DFT results

When In3Te [I4/mmm, tetragonal] is calculated with r2SCAN+rVV10, the Te-site V_zz is -1.85 ×10²¹ V/m² and the quadrupole asymmetry parameter for tellurium is 0.00.